Q: What does GGA-PBEsol give for BaAs2Te2Se6 [P-1]?
A: The computed largest energy gap near the Fermi level is 0.425 eV and the computed E_LUMO − E_HOMO is 0.425 eV.

Q: What does HSE give for neutral V_{N} (site 6 of 8) in Ge3Si3N8 [Cc] (28-atom supercell)?
A: The computed largest energy gap near the Fermi level is 1.887 eV, the computed E_LUMO − E_HOMO is 1.350 eV, the total spin magnetic moment of the cell is 1 μB and the highest spin magnetic moment among all atomic sites is 0.181 μB.

Q: What does CAM-B3LYP give for P_{Mg} in CaTi2O4-type magnesium aluminium oxide (1 out of 10)?
A: The computed largest energy gap near the Fermi level is 6.013 eV, the computed E_LUMO − E_HOMO is 6.013 eV, the total spin magnetic moment of the cell is 1 μB and the highest spin magnetic moment among all atomic sites is 0.273 μB.

Q: What does HSE give for a neutral S vacancy (site 5 of 5) in Mg2Zn4S5Se [Cm] (36-atom cell)?
A: The computed largest energy gap near the Fermi level is 3.004 eV and the computed E_LUMO − E_HOMO is 3.004 eV.